DFT results

Formula	Symmetry	Case	Method	Result
K$_3$AgGe$_4$	Pmmn	-	r2SCAN	average volume per atom 30.6 Å3/atom
BeGeN$_2$(110)	Pna2$_1$	outermost layer GeN, subsurface GeN and BeN, from the bulk band edges	HSE06	surface IP 6.91 eV
MgCd$_4$S$_5$	R3m	Li$_\text{Mg}$ center, growth conditions giving the lowest defect formation energy	r2SCAN+rVV10 with HSE06 band edges	defect formation energy ΔH$_D$,q (q = +1, E$_F$ = E$_V$) 0.91 eV; defect formation energy ΔH$_D$,q (q = 0, E$_F$ = E$_V$) 1.14 eV; defect formation energy ΔH$_D$,q (q = -1, E$_F$ = E$_V$) 1.47 eV
ScInO$_3$	P6$_3$/mmc	-	r2SCAN	formation energy -2.77 eV per atom